Simulation summary

[PET-OMat-S (machine-learned potential)] Cs2TiCl6 [P-3m1]: E_form = -2.02 eV atom⁻¹; vs observed: Cs2TiCl6 (Fm-3m): formation enthalpy = -1797 kJ/mol
[r²SCAN+rVV10] PbO [I4/m, #87] (remark: without LO-TO splitting): highest-frequency Γ mode without LO–TO splitting = 531 cm^-1